- AgSrSb2 (space group Pnma, no. 62): r2SCAN+rVV10 absorption cross section per particle volume (C_abs/V) for a small sphere immersed in water, 400 to 700 nm 17 μm²/μm³, absorption cross section per particle volume (C_abs/V) for a small sphere immersed in water, 700 to 1350 nm 11 μm²/μm³
- LaZnAs2 (space group P4/nmm): rev-vdW-DF2 (remark: doubtful) mean density of states in a window of roughly ±0.2 eV centred on EF 0.318 states/eV per atom
- Cs2TlCuF6 (space group I4/mmm): r2SCAN+U per-atom electron population of the occupied Cu(3d) states 9.1, Cu 3d-band center vs. VBM (occupied states) -3.95 eV, per-atom electron population of the occupied F(2p) states 5.7, F 2p-band center vs. VBM (occupied states) -3.78 eV
- interface between nitinol and indium arsenide (110): r2SCAN with HSE06 band edges (remark: this method failed its lab check) n-type Schottky barrier -0.43 eV, p-type Schottky barrier 0.68 eV
- ordered Cs2AgSb0.5P0.5 (space group Amm2, no. 38): r2SCAN+rVV10 electron effective mass for density of states calculations 0.71 mₑ, effective conduction band density of states (300 K) 1.5e+19 per cm³, energy separation to the next conduction band 0.38 eV, valence-band hole effective mass 1.8 mₑ, density of states effective mass of holes 1.7 mₑ, effective valence band density of states (300 K) 5.6e+19 per cm³
- Ru3MnHf4 (space group P4/mmm, no. 123): r2SCAN meta-GGA mean imaginary part of the interband dielectric function from 800 to 2500 nm 15
- FeZr2Hf6 (space group P-62m, no. 189): r2SCAN meta-GGA D(EF) with spin-orbit interaction 1.17 per eV per atom, E_coh (SOC) 5.72 eV/atom
- SrHfPdAs2 (space group I-4m2): HSE06 hybrid DFT E_f -1.1 eV/atom
- non-crystalline SiO2–B2O3 (75 mol% SiO2, 25 mol% B2O3): r2SCAN with HSE06's shift (remark: a learned potential made the glass) theoretical band gap energy by the Tauc method 8.311 eV, RI at 633 nm 1.466
- RbGa3Se2O6F6 (space group P63mc, no. 186): r2SCAN meta-GGA elastic constant C11 124 GPa, elastic constant C12 33.6 GPa, elastic constant C13 14.5 GPa, elastic constant C33 41.4 GPa, elastic constant C44 14.0 GPa
- PaNS (space group P4/nmm, no. 129): r2SCAN meta-GGA r2SCAN gap without SOC 0.24 eV
- NiZnCaF6 (space group P42nm, no. 102): r2SCAN+U conduction-band effective mass parallel to the ab plane 50 mₑ
- GeRuSi (space group Pnma, no. 62): DFT (PBEsol) atomic volume 15 Å^3/atom
- FrV2Cl8 (space group C2/m): r2SCAN+U+rVV10 atomic volume 32 Å^3/atom
- GdTlS2 (space group R-3m, no. 166): HSE06 hybrid DFT high-frequency dielectric constant 6.44, refractive index 2.54, birefringence Δn 0.093, reflectance in the transparent region below the gap 0.189, electronic part of the polarisability (αel) 16.2 Å³ per formula unit
- ZrKAsO5 (space group C2/c, no. 15): r2SCAN meta-GGA (remark: without LO-TO splitting) highest Γ-point phonon frequency 906 cm-1
- AlZn6Mg5 (space group Immm, no. 71): r2SCAN meta-GGA hyperbolic spectral bandwidth Δ(ħω) 0.00 eV, mean imaginary part of the interband dielectric function from 800 to 2500 nm 71
- AuV4C2S (space group P-6m2, no. 187): r2SCAN meta-GGA G-modulus 93.1 GPa, elastic modulus (E) 242 GPa, Poisson's ratio σ 0.30, D_calc 8.03 g/cm^3, bulk modulus of elasticity 203 GPa, universal anisotropic index 0.18
- Sc2Se2S (space group C2/m, no. 12): a photovoltaic cell's simulation (drift-diffusion, with HSE06's gap and AMSET on r2SCAN's bands) photovoltaic efficiency η under lamplight 1.2 %, FF under lamp light 62 %, short-circuit current density Jsc normalized to lamp irradiance 58 mA/W, open-circuit voltage under lamp illumination 0.33 V
- ZrAl2Er2Ba5O13(10-10) slab (space group P63/mmc, no. 194), terminated by Al2O (out of Ba3Er2Al2O3) over half a layer of O, Ba3Er2O2 (out of Ba3Er2Al2O3) and 4 O: r2SCAN meta-GGA outward relaxation of surface Al atoms relative to the slab center -0.38 Å, outward relaxation of surface O atoms relative to the slab center 0.36 Å
- PtSi3P2 (space group P1, no. 1): r2SCAN meta-GGA Raman shift of the strongest line 330 cm-1, percentage share of the strongest Raman line in the spectrum's area 22, scattering efficiency of the strongest Raman-active phonon 6200 ×10⁻⁹ per cm per sr, sum of the scattering efficiencies of all Raman lines 28000 ×10⁻⁹ per cm per sr, average high-frequency dielectric constant ε∞ 16.34
- Ti2Pb2BaO7 (space group Imm2, no. 44): r2SCAN meta-GGA theoretical E_gap 2.8 eV
- Fe2O3 (space group C2/m, no. 12): r2SCAN+U μ0M 0.00 T, energy gain of the FM state over the most stable alternative spin configuration -103 meV per magnetic atom [experimental value: Fe2O3 (γ, maghemite, spinel, Fd-3m): saturation magnetisation = 0.503 T (298 K, approximate, bulk value)]
- AlHf2Ge3 (space group Amm2, no. 38): r2SCAN meta-GGA D(EF) with spin-orbit interaction 0.22 per eV per atom